Compound	Symmetry	Functional	Result
Ba4Y2Cu5FeO14	Cmmm	r2SCAN+U	field gradient Vzz (Fe) 7.04 ×10²¹ V/m²; field gradient's asymmetry (Fe) 0.04
Bi4CdS7	Cm, no. 8	r2SCAN+rVV10	field gradient Vzz (Cd) -11.7 ×10²¹ V/m²; field gradient's asymmetry (Cd) 0.03
KCr(CO3)2	R-3, no. 148	r2SCAN+U	field gradient Vzz (K) -3.31 ×10²¹ V/m²; field gradient's asymmetry (K) 0.00; quadrupole coupling size (K) 4.82 MHz; highest NQR line (K) 2.41 MHz; field gradient Vzz (Cr) 0.35 ×10²¹ V/m²; field gradient's asymmetry (Cr) 0.00
Ni3Pd2Pt6	P-1, no. 2	DFT (r2SCAN)	field gradient Vzz (Pd) 1.50 ×10²¹ V/m²; quadrupole coupling size (Pd) 23.9 MHz; highest NQR line (Pd) 6.98 MHz
La8Ga2Bi	C2/m, no. 12	DFT (r2SCAN)	field gradient Vzz (Ga) 2.19 ×10²¹ V/m²; field gradient's asymmetry (Ga) 0.35; quadrupole coupling size (Ga) 9.04 MHz; highest NQR line (Ga) 4.61 MHz; field gradient Vzz (Bi) -10.6 ×10²¹ V/m²; field gradient's asymmetry (Bi) 0.85
Pd2Au3Sn2	C2/m, no. 12	DFT (r2SCAN)	field gradient Vzz (Pd) 2.29 ×10²¹ V/m²; quadrupole coupling size (Pd) 36.5 MHz; highest NQR line (Pd) 10.9 MHz; field gradient Vzz (Sn) 7.96 ×10²¹ V/m²; field gradient's asymmetry (Sn) 0.76
SrLa3Cu2O8	Amm2	DFT (r2SCAN)	field gradient Vzz (Sr) -2.32 ×10²¹ V/m²; field gradient's asymmetry (Sr) 0.10; quadrupole coupling size (Sr) 17.1 MHz; highest NQR line (Sr) 2.85 MHz
Sr6MgAg	I4/mmm, no. 139	DFT (r2SCAN)	field gradient Vzz (Mg) -0.05 ×10²¹ V/m²; field gradient's asymmetry (Mg) 0.00; quadrupole coupling size (Mg) 0.229 MHz; highest NQR line (Mg) 0.069 MHz; field gradient Vzz (Ag) 2.48 ×10²¹ V/m²; field gradient's asymmetry (Ag) 0.00
HfNbMnFe	P4mm, no. 99	DFT (r2SCAN)	field gradient Vzz (Hf) -1.88 ×10²¹ V/m²; field gradient's asymmetry (Hf) 0.00; quadrupole coupling size (Hf) 153 MHz; highest NQR line (Hf) 32.8 MHz; field gradient Vzz (Nb) 1.30 ×10²¹ V/m²; field gradient's asymmetry (Nb) 0.00
TlSbF6	R-3m	DFT (r2SCAN)	field gradient Vzz (F) 15.3 ×10²¹ V/m²; field gradient's asymmetry (F) 0.12
WFePt6	C2/m, no. 12	DFT (r2SCAN)	field gradient Vzz (W) -1.28 ×10²¹ V/m²; field gradient's asymmetry (W) 0.49; field gradient Vzz (Fe) -0.27 ×10²¹ V/m²; field gradient's asymmetry (Fe) 0.85
double perovskite Ca2InOsO6	-	DFT (r2SCAN)	field gradient Vzz (Ca) -2.58 ×10²¹ V/m²; field gradient's asymmetry (Ca) 0.36; quadrupole coupling size (Ca) 2.55 MHz; highest NQR line (Ca) 0.539 MHz; field gradient Vzz (In) -2.46 ×10²¹ V/m²; field gradient's asymmetry (In) 0.54
PaPuSe4	P4/mmm, no. 123	r2SCAN+rVV10	field gradient Vzz (Se) -4.39 ×10²¹ V/m²; field gradient's asymmetry (Se) 0.71
C16H17ClO2Sn	Cc, no. 9	r2SCAN+rVV10	field gradient Vzz (Sn) 48.1 ×10²¹ V/m²; field gradient's asymmetry (Sn) 0.13; field gradient Vzz (Cl) 36.7 ×10²¹ V/m²; field gradient's asymmetry (Cl) 0.01; quadrupole coupling size (Cl) 72.5 MHz; highest NQR line (Cl) 36.2 MHz
La2Ce3AcN6	C2/m, no. 12	DFT (r2SCAN)	field gradient Vzz (La) -7.72 ×10²¹ V/m²; field gradient's asymmetry (La) 0.24; quadrupole coupling size (La) 38.5 MHz; highest NQR line (La) 8.19 MHz; field gradient Vzz (Ac) -22.4 ×10²¹ V/m²; field gradient's asymmetry (Ac) 0.54
Ca2Ni4GeP3	P-4m2, no. 115	DFT (r2SCAN)	field gradient Vzz (Ca) 0.96 ×10²¹ V/m²; field gradient's asymmetry (Ca) 0.80; quadrupole coupling size (Ca) 0.950 MHz; highest NQR line (Ca) 0.190 MHz; field gradient Vzz (Ge) -14.3 ×10²¹ V/m²; field gradient's asymmetry (Ge) 0.00
Ca2LuRuO6	P21/c, no. 14	DFT (r2SCAN)	field gradient Vzz (Ca) -2.45 ×10²¹ V/m²; field gradient's asymmetry (Ca) 0.40; quadrupole coupling size (Ca) 2.42 MHz; highest NQR line (Ca) 0.510 MHz; field gradient Vzz (Lu) -3.99 ×10²¹ V/m²; field gradient's asymmetry (Lu) 0.96
Rb2LaScS4	P2/m, no. 10	r2SCAN+rVV10	field gradient Vzz (La) 7.95 ×10²¹ V/m²; field gradient's asymmetry (La) 0.77; quadrupole coupling size (La) 39.6 MHz; highest NQR line (La) 7.94 MHz; field gradient Vzz (Sc) 1.35 ×10²¹ V/m²; field gradient's asymmetry (Sc) 0.58
CsMo2O3(PO4)2	P21/c	r2SCAN+U	field gradient Vzz (Cs) 2.96 ×10²¹ V/m²; field gradient's asymmetry (Cs) 0.68; quadrupole coupling size (Cs) 0.246 MHz; highest NQR line (Cs) 0.050 MHz
Sr8RhAu2In	P2/m, no. 10	DFT (r2SCAN)	field gradient Vzz (Rh) -1.72 ×10²¹ V/m²; field gradient Vzz (In) 9.17 ×10²¹ V/m²; field gradient's asymmetry (In) 0.24; quadrupole coupling size (In) 171 MHz; highest NQR line (In) 28.4 MHz
FePd12Ag3	P4/mmm, no. 123	DFT (r2SCAN)	field gradient Vzz (Fe) -1.05 ×10²¹ V/m²; field gradient's asymmetry (Fe) 0.00
ScAlSn	Cmcm, no. 63	DFT (r2SCAN)	field gradient Vzz (Sc) -1.08 ×10²¹ V/m²; field gradient's asymmetry (Sc) 0.94; quadrupole coupling size (Sc) 5.74 MHz; highest NQR line (Sc) 1.11 MHz; field gradient Vzz (Al) 1.82 ×10²¹ V/m²; field gradient's asymmetry (Al) 0.88
Sr2Ag5Ga4	Fmmm, no. 69	DFT (r2SCAN)	field gradient Vzz (Sr) 3.45 ×10²¹ V/m²; field gradient's asymmetry (Sr) 0.22; quadrupole coupling size (Sr) 25.4 MHz; highest NQR line (Sr) 4.22 MHz; field gradient Vzz (Ga) -6.88 ×10²¹ V/m²; field gradient's asymmetry (Ga) 0.40
TiNb2Pd8	C2/m, no. 12	DFT (r2SCAN)	field gradient Vzz (Ti) -1.76 ×10²¹ V/m²; field gradient's asymmetry (Ti) 0.64; quadrupole coupling size (Ti) 10.5 MHz; highest NQR line (Ti) 2.15 MHz; field gradient Vzz (Nb) 1.72 ×10²¹ V/m²; field gradient's asymmetry (Nb) 0.21